DFT results

1. C4H12F3FeN2O4S in P-1: r2SCAN+rVV10 average Bader volume per F atom 13.8 Å3